At the DFT (r2SCAN) level, tetragonal Pt2NbTi5 (P-4m2, No. 115) shows a plasma frequency of 3.29 eV, a rms Fermi velocity of 3.20 ×10⁵ m/s, a resistivity times mean free path of 15.5 ×10⁻¹⁶ Ω m², a lowest plasma frequency of 2.93 eV, a highest plasma frequency of 3.46 eV and a resistivity times mean free path along best axis of 14.3 ×10⁻¹⁶ Ω m². According to DFT (r2SCAN), tetragonal AuFeCaP (P4/nmm, No. 129) has a plasma frequency of 2.79 eV, a rms Fermi velocity of 3.78 ×10⁵ m/s, a resistivity times mean free path of 27.9 ×10⁻¹⁶ Ω m², a lowest plasma frequency of 1.73 eV, a highest plasma frequency of 3.19 eV and a resistivity times mean free path along best axis of 22.6 ×10⁻¹⁶ Ω m². According to DFT (r2SCAN), rhombohedral Al2GaAg (R-3m, No. 166) has a plasma frequency of 9.07 eV, a rms Fermi velocity of 13.2 ×10⁵ m/s, a resistivity times mean free path of 8.32 ×10⁻¹⁶ Ω m², a lowest plasma frequency of 7.40 eV, a highest plasma frequency of 9.79 eV and a resistivity times mean free path along best axis of 7.34 ×10⁻¹⁶ Ω m². According to DFT (r2SCAN), orthorhombic Fe7Ge4 (Cmcm, No. 63) has a plasma frequency of 2.04 eV, a rms Fermi velocity of 1.92 ×10⁵ m/s, a resistivity times mean free path of 27.1 ×10⁻¹⁶ Ω m², a lowest plasma frequency of 1.56 eV, a highest plasma frequency of 2.45 eV and a resistivity times mean free path along best axis of 20.6 ×10⁻¹⁶ Ω m². According to DFT (r2SCAN), tetragonal ordered WMnFeGa0.5Al0.5 (P-4m2, No. 115) has a plasma frequency of 2.94 eV, a rms Fermi velocity of 3.93 ×10⁵ m/s, a resistivity times mean free path of 23.1 ×10⁻¹⁶ Ω m², a lowest plasma frequency of 1.57 eV, a highest plasma frequency of 3.42 eV and a resistivity times mean free path along best axis of 17.3 ×10⁻¹⁶ Ω m². According to DFT (r2SCAN), Au2Zn4Ga (C2/m) has a plasma frequency of 6.62 eV, a rms Fermi velocity of 10.6 ×10⁵ m/s, a resistivity times mean free path of 12.5 ×10⁻¹⁶ Ω m², a lowest plasma frequency of 6.00 eV, a highest plasma frequency of 6.93 eV and a resistivity times mean free path along best axis of 11.4 ×10⁻¹⁶ Ω m². According to DFT (r2SCAN), ThIr3B2 (P6/mmm) has a plasma frequency of 4.89 eV, a rms Fermi velocity of 6.54 ×10⁵ m/s, a resistivity times mean free path of 14.0 ×10⁻¹⁶ Ω m², a lowest plasma frequency of 2.81 eV, a highest plasma frequency of 7.48 eV and a resistivity times mean free path along best axis of 6.19 ×10⁻¹⁶ Ω m². At the DFT (r2SCAN) level, hexagonal Mg6ScCa (P-6m2, No. 187) shows a plasma frequency of 4.15 eV, a rms Fermi velocity of 4.96 ×10⁵ m/s, a resistivity times mean free path of 15.1 ×10⁻¹⁶ Ω m², a lowest plasma frequency of 3.94 eV, a highest plasma frequency of 4.25 eV and a resistivity times mean free path along best axis of 15.0 ×10⁻¹⁶ Ω m².